First-principles data

## GaNi2Dy (Pna21)
r2SCAN results
bulk elastic modulus: 126 GPa